compound & symmetry & functional & unscreened plasma energy of free electrons [eV] & least unscreened plasma energy over polarisations [eV] & lowest plasmon [eV] & sunlight absorbed by an opaque piece [%] & daylight through a 10 nm film [%] & width of hyperbolic range [eV] \\
\hline
Ti$_4$CuAu$_3$ & P4mm, no. 99 & r2SCAN & 3.49 & 2.74 & 13.10 & 44 & 18 & 0.00 \\